Calculated properties

Q: What does r²SCAN+DMFT at 600 K with a fixed double counting, paramagnetic give for pyrite-type palladium diarsenide (double counting: fixed, bands: r2scan, kelvin: 600)?
A: The paramagnet's gap by DMFT is 0.0 eV, the mass enhancement by DMFT is 1.00, the paramagnet's largest lasting local moment along one axis by DMFT is 0.00 μB and the largest instantaneous local moment along one axis by DMFT is 0.90 μB.

Task: estimate the r²SCAN+U+rVV10 result for triclinic MgV₆O₅F₁₉ in P1.
Answer: electrons per atom (filled shells, V 3d) 2.7, band centre from the valence band top (filled shells, V 3d) -4.96 eV, electrons per atom (filled shells, O 2p) 4.6, band centre from the valence band top (filled shells, O 2p) -3.97 eV, electrons per atom (filled shells, F 2p) 5.5 and band centre from the valence band top (filled shells, F 2p) -4.63 eV

Task: estimate the HSE06 result for Ho on the Mg site in hexagonal rubidium magnesium fluoride in P6₃/mmc (2a site at (0, 0, 0)) (remark: 4f levels left out).
Answer: transition level above valence band (+1/0) 8.41 eV and transition level below conduction band (+1/0) 0.89 eV

Q: What does PET-OMAD-S (machine-learned potential) give for In4GaAs5 in Imm2 (-3% uniaxial strain along [100])?
A: The volume is 27 Å³ per atom.

Task: estimate the r2SCAN result for triclinic SrOsF₆ in P1̄ (remark: Some of its fitted couplings may be false, so none of these values can be relied on).
Answer: Curie Weiss temperature -3.1 K

Task: estimate the r²SCAN+rVV10 result for the (110) facet of half-Heusler YbPdBi (terminated by YbPdBi over YbPdBi).
Answer: work function 3.9 eV

Task: estimate the r²SCAN with HSE06 band edges result for Si on the Sb site in cubic Ba₂DySbO₆ in Fm3̄m (remark: further charges may be stable).
Answer: emission width at 300 K (electron capture at charge 0) 0.70 eV

Q: What does r2SCAN give for a random alloy of Y₅Ir₀.₅Rh₁.₅In₄ in Pbam?
A: The mixing energy is -0.7 meV/atom, the interaction parameter is -0.020 eV per shared site, the density is 7.24 g/cm³ and the volume above Vegard's law is 0.0 %.

Task: estimate the the RPA on the volume (on PBEsol's orbitals) result for tetragonal NaPd₃H₂ in P4/mmm.
Answer: volume by the RPA 11.22 Å³ per atom

Q: What does rMS-RPBEl give for the (001) surface of Co4InS8 in F-43m (4.8 Å film)?
A: The net moment is 0.2 μB per atom.

Task: estimate the HSE06 result for monoclinic HfTiFe₃Sb₂ in Cm (ordered variant in Cm).
Answer: density 10.02 g/cm³, mean distance to the nearest neighbour 2.540 Å, lattice constant a 7.298 Å, lattice constant b 12.64 Å, lattice constant c 7.285 Å and β of the conventional cell 109.4 °

Task: estimate the r²SCAN+rVV10 result for tetragonal ordered Mg₀.₂Hg₀.₄Cd₀.₄Se in I4̄m2.
Answer: gap slope with pressure 34.0 meV/GPa, calculated gap slope with log volume -1.80 eV, calculated least direct gap slope with log volume -1.80 eV and hydrostatic bulk modulus 53.0 GPa

Task: estimate the r²SCAN + SOC result for tetragonal Rb₃Mg₂I₂Br₅ in I4/mmm.
Answer: valence spin splitting 0.00 meV, valence spin splitting coefficient α 0.00 eV Å, conduction spin splitting 0.00 meV and conduction spin splitting coefficient α 0.00 eV Å

Task: estimate the HSE06 result for holes in hexagonal ErCuPb in P6₃mc.
Answer: Seebeck coefficient at 300 K (doping 1e+18 per cm³) -10 μV/K, Seebeck coefficient at 300 K (doping 1e+19 per cm³) -10 μV/K, Seebeck coefficient at 300 K (doping 1e+20 per cm³) -10 μV/K and Seebeck coefficient at 300 K (doping 1e+21 per cm³) 1 μV/K

Q: What does r²SCAN+rVV10 give for Ge2Se3 in R-3m?
A: The unscreened plasma energy of free electrons is 3.82 eV, the least unscreened plasma energy over polarisations is 2.77 eV, the lowest plasmon is 1.36 eV, the width of clear window above plasmon is 0.00 eV, the sunlight absorbed by an opaque piece is 56 % and the daylight through a 10 nm film is 35 %.

Q: What does PET-OMAD-S (machine-learned potential) give for orthorhombic Ag₂CdZrSe₂Te₂ in Fmm2 (remark: without LO-TO splitting)?
A: The top optical phonon is 260 cm⁻¹.